{"formula": "tetragonal LiSn₃", "sg": "I4/mmm, No. 139", "xc": "r²SCAN+rVV10", "volume of the conventional unit cell [Å³]": 193.8, "number of atoms in the cell": 8}
{"formula": "Cd2Zn2SeTe3", "sg": "R3m", "xc": "DFT-PBEsol", "volume of the conventional unit cell (hexagonal axes) [Å³]": 707.5, "number of formula units Z": 3}
{"formula": "MgPd5Se", "sg": "P4/mmm", "xc": "DFT-r2SCAN", "volume of the conventional unit cell [Å³]": 111.9, "number of atoms in the cell": 7, "volume per atom [Å³]": 15.98}
{"formula": "hexagonal Ti₃IrAgIn₃", "sg": "P6̄, No. 174", "xc": "r²SCAN+SOC", "volume of the conventional unit cell (Z = 1) [Å³]": 147.7}
{"formula": "MnNbI6", "sg": "C2", "xc": "r²SCAN+U+rVV10", "volume of the conventional unit cell (16 atoms) [Å³]": 590.6}
{"formula": "cubic Mg₃CuO₄", "sg": "Pm3̄m, No. 221", "xc": "DFT-r2SCAN", "volume of the conventional unit cell [Å³]": 73.69, "number of atoms in the cell": 8}
{"formula": "trigonal Y₂HfN₃", "sg": "P3̄m1, No. 164", "xc": "DFT-r2SCAN", "volume of the conventional unit cell [Å³]": 80.51, "number of formula units Z": 1}
{"formula": "monoclinic HfGeSi₄N₈", "sg": "Pm, No. 6", "xc": "DFT-PBEsol", "volume of the conventional unit cell [Å³]": 163.6, "number of atoms in the cell": 14}
{"formula": "SrCuInS3", "sg": "P21/m", "xc": "SevenNet-0 (machine-learned potential)", "volume of the conventional unit cell (Z = 2) [Å³]": 266.1}
{"formula": "tetragonal NbW₃Co₈", "sg": "P4̄m2, No. 115", "xc": "DFT-r2SCAN", "volume of the conventional unit cell [Å³]": 150.0, "number of atoms in the cell": 12}
{"formula": "ZrTe4", "sg": "P4/mcc", "xc": "r²SCAN+rVV10", "volume of the conventional unit cell [Å³]": 315.1, "number of atoms in the cell": 10}
{"formula": "trigonal BAl₂P₃", "sg": "P3m1, No. 156", "xc": "r²SCAN+D3(BJ)", "volume of the conventional unit cell (Z = 1) [Å³]": 104.2}
{"formula": "monoclinic La₂C₂Te", "sg": "C2/m, No. 12", "xc": "DFT-r2SCAN", "volume of the conventional unit cell [Å³]": 237.5, "number of formula units Z": 2}
{"formula": "tetragonal AgGaTe₂", "sg": "P4̄m2, No. 115", "xc": "r²SCAN0", "volume of the conventional unit cell [Å³]": 121.1, "number of atoms in the cell": 4}
{"formula": "orthorhombic HfZrN", "sg": "Pmn2₁, No. 31", "xc": "DFT-PBEsol", "volume of the conventional unit cell [Å³]": 92.33, "number of formula units Z": 2, "volume per atom [Å³]": 15.39}
{"formula": "InGa7Nb8O32", "sg": "Cm", "xc": "r²SCANh", "volume of the conventional unit cell [Å³]": 1206, "number of formula units Z": 2}
{"formula": "orthorhombic PdCoNi₄", "sg": "Pmmm, No. 47", "xc": "SevenNet-l3i5 (machine-learned potential)", "volume of the conventional unit cell (6 atoms) [Å³]": 69.78}
{"formula": "CoCuAl4O8", "sg": "F-43m", "xc": "DFT-r2SCAN", "volume of the conventional unit cell [Å³]": 527.9, "number of atoms in the cell": 56}
{"formula": "monoclinic Li₂CaHfO₄", "sg": "C2/m, No. 12", "xc": "DFT-PBEsol", "volume of the conventional unit cell [Å³]": 183.0, "number of formula units Z": 2}
{"formula": "cubic SrSc₂O₄", "sg": "Fd3̄m, No. 227", "xc": "DFT-r2SCAN", "volume of the conventional unit cell [Å³]": 793.0, "number of atoms in the cell": 56}
{"formula": "triclinic Ag₂MgC₂O₆", "sg": "P1̄, No. 2", "xc": "DFT-PBEsol", "volume of the conventional unit cell [Å³]": 119.9, "number of atoms in the cell": 11, "volume per atom [Å³]": 10.90}
{"formula": "tetragonal V₆WMo", "sg": "P4/mmm, No. 123", "xc": "DFT-r2SCAN", "volume of the conventional unit cell [Å³]": 111.5, "number of formula units Z": 1}
{"formula": "Ti4InC2Se", "sg": "P-6m2", "xc": "DFT (LDA)", "volume of the conventional unit cell [Å³]": 109.2, "number of formula units Z": 1}
{"formula": "rhombohedral Ba₂PbAs₂O₆", "sg": "R3̄m, No. 166", "xc": "DFT-r2SCAN", "volume of the conventional unit cell (hexagonal axes) [Å³]": 571.9, "number of atoms in the cell": 33}